| formula | space group | system | theory | remark | result |
|---|---|---|---|---|---|
| Li2W2O7 | P-1 | lithium-site iron, most favourable growth environment for this defect, position 2i, (x, y, z) = (0.14, 0.5, 0.77) | r²SCAN with HSE06 band edges | further charges may be stable | E_f(q = +3, EF = E_VBM) -5.86 eV; E_f(q = +2, EF = E_VBM) -5.51 eV; E_f(q = +1, EF = E_VBM) -2.95 eV; E_f(q = 0, EF = E_VBM) 1.27 eV |
| Mg2ZnO3 | Cmc21 | - | DFT (r2SCAN) | - | formation energy relative to the convex hull 72 meV per atom; E_coh 4.69 eV atom⁻¹; calculated density 3.80 g cm⁻³ |